DFT results

Q: What does r2SCAN meta-GGA give for a random alloy of BaSi0.625Ge0.375O3 [P212121]?
A: The mean atomic volume is 16.5 A^3/atom.

Task: estimate the r2SCAN shifted to the HSE06 gap result for SrAg2GeSeS3 [P1].
Answer: index of refraction at 47° to the a-axis for a wavelength of 589 nm 2.51, n(589 nm) at 42° from the b axis 2.73 and principal index of refraction at λ = 589 nm with vibration direction 49° from c 2.77

Task: estimate the r2SCAN meta-GGA result for TiNb₂Co [Imm2].
Answer: calculated density 7.634 g cm⁻³, average nearest-neighbor distance 2.661 Å, lattice parameter a 3.165 Å, unit-cell parameter b 4.513 Å, lattice constant c 8.914 Å and mean first-shell distance at the Nb site 2.864 Å

Q: What does DD-RSH-CAM give for N_S in Ag₂SnSeS₂ [Cmc2₁]?
A: The ε(+/0) − Ev is 0.73 eV, the Ec − ε(+/0) is 0.62 eV, the ε(0/−) − Ev is 0.89 eV and the Ec − ε(0/−) is 0.46 eV.

Task: estimate the r2SCAN meta-GGA result for Rh2Ge3 [P63/mmc].
Answer: bulk modulus K 154 GPa

Q: What does HSE06 hybrid DFT give for neutral Cuᵢ in MoZnInF₆ [P312] (27-atom supercell, referenced to the pure elements) (remark: doubtful: it includes the strain energy of another functional's geometry)?
A: The defect formation energy is 2.99 eV.

Q: What does HSE06+BSE give for LiPO₂ [P2₁/m]?
A: The binding energy Eb of the lowest-energy direct exciton is 1.583 eV, the lowest optically allowed excitonic transition energy is 3.217 eV and the index of refraction at 589 nm (excitons included) is 2.044.

Task: estimate the r2SCAN+rVV10 result for the (011̄) surface plane of (B₃P₄H₁₆)(BF₄) [P1].
Answer: specific surface energy 0.20 J/m²

Task: estimate the HSE06 hybrid DFT result for ZnVMoO₄ [C2/c].
Answer: computed minimum direct energy gap 2.21 eV

Task: estimate the r2SCAN meta-GGA result for Nb5VRu4 [P4/mmm].
Answer: PDOS(EF) of niobium 4d orbitals per eV per atom of Nb 1.00, PDOS(EF) of vanadium 3d orbitals per eV per atom of V 0.92 and PDOS(EF) of ruthenium 4d orbitals per eV per atom of Ru 0.77

Task: estimate the DFT (PBEsol) result for DyNi₂O₆ [P3̄1m].
Answer: mean atomic volume 10.5 A^3/atom

Task: estimate the r2SCAN meta-GGA result for ScHf₂ZrAs₄ [P2/m] (remark: metallic, and in good metals electrons carry most of the heat).
Answer: bulk-to-shear modulus ratio 1.76, P-wave velocity VP 5.07 km/s, speed of sound (transverse waves) 2.88 km/s, vm 3.20 km/s, Debye temperature 351 K and lower limit of lattice thermal conductivity 0.82 W/mK

Q: What does r2SCAN+rVV10 give for La₈GeBi₃Te₄ [R3̄m]?
A: The zz component of the Ge electric-field-gradient tensor in its principal axis system is 0.93 ×10²¹ V/m², the quadrupole asymmetry parameter for germanium is 0.00, the Ge NQCC (absolute value) is 4.42 MHz, the highest-frequency Ge NQR line is 0.737 MHz, the zz component of the Bi electric-field-gradient tensor in its principal axis system is 4.32 ×10²¹ V/m² and the quadrupole asymmetry parameter for bismuth is 0.51.

Task: estimate the r2SCAN+rVV10 result for C₁₂H₆N₂O₉Re₂ [P1̄].
Answer: energy above hull (E_hull) 275 meV atom⁻¹, crystal binding energy relative to isolated atoms 5.61 eV per atom, calculated density 2.90 g cm⁻³ and heat of formation with spin-orbit effects included -0.515 eV per atom

Task: estimate the r2SCAN meta-GGA result for Ti₄SnSiC₂ [P6̄m2].
Answer: ΔEf -0.82 eV per atom

Task: estimate the r2SCAN meta-GGA result for KAgZrSeS2 [P21/m].
Answer: mean atomic volume 24.4 A^3/atom

Task: estimate the r2SCAN meta-GGA result for LaRuIrB₂ [I4̄m2].
Answer: imaginary part of the interband dielectric function at 0.5 eV 41, imaginary part of the interband dielectric function at 0.75 eV 21, imaginary part of the interband dielectric function at 1 eV 15, imaginary part of the interband dielectric function at 1.25 eV 13, imaginary part of the interband dielectric function at 1.5 eV 10 and imaginary part of the interband dielectric function at 2 eV 13

Task: estimate the r2SCAN meta-GGA result for La3Ru2Al3 [C2/m].
Answer: DOS at EF 0.50 per eV per atom

Task: estimate the r2SCAN+U result for RbCrV2O7 [P2/c].
Answer: C44 67.5 GPa, C55 29.3 GPa, C66 40.9 GPa, C15 -3.5 GPa, C25 -10.6 GPa and C35 -22.1 GPa

In experiments on Er(OH)3 (P63/m), the formation enthalpy is -1425 kJ/mol (D0_19 type, 298 K).
Q: What does r2SCAN meta-GGA give for Er(OH)₃ [P6₃/m]?
A: The ΔEf is -2.13 eV per atom.

Task: estimate the r2SCAN shifted to the HSE06 gap result for TlAlW₂O₈ [P3̄m1].
Answer: direct absorption onset at α = 1 μm⁻¹ 6.23 eV, computed absorption threshold measured from the band-gap energy 0.13 eV, direct absorption onset at α = 10 μm⁻¹ 6.30 eV, coefficient of direct absorption for 589 nm light 0.00 per μm and limiting efficiency of a 0.5-micrometre-thick solar cell based on the direct absorption spectrum 0.0 %

Q: What does r2SCAN meta-GGA give for Y₄Ni₃Ga₁₆ [P4/mmm]?
A: The average Y Bader charge is 1.53 e, the average Ni Bader charge is -0.53 e and the average Ga Bader charge is -0.28 e.

Task: estimate the HSE06 hybrid DFT result for PbCu₃O₂Se₂ [Fmm2].
Answer: density of states within about 0.2 eV of the Fermi energy 0.184 states/eV per atom

Q: What does r2SCAN meta-GGA give for BiMg₂O₂(PO₄) [Cmcm]?
A: The C44 is 32.1 GPa, the C55 is 54.6 GPa and the C66 is 32.2 GPa.

Task: estimate the r2SCAN+rVV10 result for chalcopyrite ZnSnP₂ [I4̄2d].
Answer: G 44 GPa and Young's modulus E 110 GPa

Task: estimate the r2SCAN meta-GGA result for SrCa2WN4 [Pmn21] (remark: signs depend on the cell's orientation).
Answer: second-harmonic generation coefficient d33 -6.64 pm/V, second-harmonic generation coefficient d31 5.63 pm/V and second-harmonic generation coefficient d32 4.24 pm/V

Task: estimate the r2SCAN meta-GGA result for KTlRuF₆ [I4̄m2].
Answer: G 7.7 GPa, Young's modulus E 20.8 GPa, transverse contraction ratio 0.34, calculated density 5.07 g cm⁻³, bulk modulus 22.2 GPa and Ranganathan–Ostoja-Starzewski anisotropy index 0.05

Task: estimate the r2SCAN meta-GGA result for CaMg₂Au₄In [R3̄m].
Answer: imaginary part of the interband dielectric function at 0.5 eV 57, imaginary part of the interband dielectric function at 0.75 eV 52, imaginary part of the interband dielectric function at 1 eV 55, imaginary part of the interband dielectric function at 1.25 eV 38, imaginary part of the interband dielectric function at 1.5 eV 21 and imaginary part of the interband dielectric function at 2 eV 19

Q: What does rVV10 give for Nb₃TeSe₈ [C2/m]?
A: The shear sound speed (polycrystalline) is 1.884 km/s and the Debye temperature from elastic constants is 215.8 K.

Q: What does r2SCAN meta-GGA give for Pr2Be2SiO7 [P-421m]?
A: The mh* (ab plane) is 6.9 m0 and the hole effective mass along [001] is 6.9 m0.

Task: estimate the r2SCAN+rVV10 result for PtSSe on MgAl2Se4.
Answer: binding energy between the layers 12.8 meV/Å², interlayer distance d 3.56 Å and potential step due to the interface dipole 0.103 eV

Task: estimate the BLYP result for fluorite-type AuGa₂.
Answer: shear modulus of a randomly oriented polycrystal 13.5 GPa, isotropic Young's modulus 36.8 GPa, isotropic Poisson's ratio 0.359, second-order elastic constant C11 56.5 GPa, second-order elastic constant C12 36.9 GPa and second-order elastic constant C13 36.9 GPa